| Crystal | Space group | Theory | Result |
|---|---|---|---|
| Al3As2Sb | Cm | r2SCAN | unit cell volume (24 atoms) 598.6 Å³ |
| germanium dioxide (GeO2) | I4_1/amd | PBE | unit cell volume (12 atoms) 131.2 Å³ |
| BiF4 | Cmcm | r2SCAN+rVV10 | unit cell volume 287.8 Å³; number of formula units Z 4 |
| Ni3Mg4O8 | I4/mmm | r2SCAN+U+rVV10 | unit cell volume (30 atoms) 284.7 Å³ |
| CdHg4Se5 | I-4m2 | PBEsol | unit cell volume (20 atoms) 577.3 Å³; volume per atom 28.87 Å³ |
| GaBiSeTe2 | R-3m | rVV10 | unit cell volume (hexagonal axes, Z = 6) 911.6 Å³ |
| AlBe3C2 | P6_3/mmc | PBEsol | unit cell volume 197.8 Å³; number of atoms in the cell 24 |
| magnesium metasilicate (MgSiO3) | C2/m | SevenNet-0 (machine-learned potential) | unit cell volume (Z = 4) 207.4 Å³ |
| Pb3ZnLa2Ba3 | P6_3/mcm | r2SCAN | unit cell volume 679.3 Å³; number of atoms in the cell 18 |
| Co5Y | Cmmm | r2SCAN | unit cell volume (Z = 2) 166.4 Å³; volume per atom 13.87 Å³ |
| Ba2NiCuAs2 | P-6m2 | HSE06 | unit cell volume (Z = 1) 147.6 Å³ |
| GaInP2 | Cm | GFN1-xTB (tight binding) | unit cell volume 577.3 Å³; number of formula units Z 6; volume per atom 24.05 Å³ |